Within r2SCAN+rVV10 and r2SCAN, CaMgTe2 (R-3m) is found to have a Frohlich constant for electrons of 1.20, an Eb (electron polaron) of 37 meV, an electron polaron mass of 0.48 mₑ, a dimensionless Fröhlich hole–phonon coupling constant of 1.29, a binding energy E_pol of a hole polaron of 39 meV and a hole-polaron mass m_pol of 0.58 mₑ.
Within r2SCAN, Al10Ba3O20Ti (C2/m) is found to have a Frohlich constant for electrons of 12.1 and a mean polar LO phonon energy of 61 meV.
Within r2SCAN, BCuS2 (P21) is found to have a Frohlich constant for electrons of 0.375, an Eb (electron polaron) of 16 meV, an electron polaron mass of 0.93 mₑ, a dimensionless Fröhlich hole–phonon coupling constant of 0.472, a binding energy E_pol of a hole polaron of 19 meV and a hole-polaron mass m_pol of 1.6 mₑ.
AgLi2Sb (F-43m) was studied in r2SCAN, where its Frohlich constant for electrons equals 0.175, its Eb (electron polaron) equals 4.8 meV, its electron polaron mass equals 0.073 mₑ, its dimensionless Fröhlich hole–phonon coupling constant equals 0.339, its binding energy E_pol of a hole polaron equals 9.3 meV and its hole-polaron mass m_pol equals 0.24 mₑ.
AgKO (I4/mmm) was studied in r2SCAN, where its Frohlich constant for electrons equals 1.97, its Eb (electron polaron) equals 64 meV, its electron polaron mass equals 0.99 mₑ, its dimensionless Fröhlich hole–phonon coupling constant equals 4.50, its binding energy E_pol of a hole polaron equals 155 meV and its mean polar LO phonon energy equals 32 meV.
Within r2SCAN, LaO8V2Y (I-4m2) is found to have a Frohlich constant for electrons of 2.95, an Eb (electron polaron) of 187 meV, an electron polaron mass of 2.3 mₑ and a mean polar LO phonon energy of 61 meV.
K3LuO8V2 (P-3m1) was studied in r2SCAN, where its Frohlich constant for electrons equals 6.45, its dimensionless Fröhlich hole–phonon coupling constant equals 10.2 and its mean polar LO phonon energy equals 37 meV.
Within r2SCAN, B4Bi2CaO10 (P-1) is found to have a Frohlich constant for electrons of 5.95 and a mean polar LO phonon energy of 52 meV.
Li4Sr3Ge2N6 (C2/m) was studied in r2SCAN, where its Frohlich constant for electrons equals 1.63, its Eb (electron polaron) equals 79 meV, its electron polaron mass equals 0.48 mₑ, its dimensionless Fröhlich hole–phonon coupling constant equals 3.02, its binding energy E_pol of a hole polaron equals 149 meV and its hole-polaron mass m_pol equals 2.3 mₑ.
Ho2O2S (P-3m1) was studied in r2SCAN, where its Frohlich constant for electrons equals 1.66, its Eb (electron polaron) equals 99 meV, its electron polaron mass equals 0.89 mₑ, its dimensionless Fröhlich hole–phonon coupling constant equals 2.34 and its binding energy E_pol of a hole polaron equals 141 meV.
B2MgO6Sn (R-3) was studied in r2SCAN, where its Frohlich constant for electrons equals 2.28, its Eb (electron polaron) equals 181 meV, its electron polaron mass equals 1.1 mₑ, its dimensionless Fröhlich hole–phonon coupling constant equals 5.35, its binding energy E_pol of a hole polaron equals 446 meV and its mean polar LO phonon energy equals 78 meV.
beta-Ca2O4Si (P21/c) was studied in r2SCAN, where its Frohlich constant for electrons equals 2.62, its Eb (electron polaron) equals 170 meV, its electron polaron mass equals 0.88 mₑ and its mean polar LO phonon energy equals 63 meV.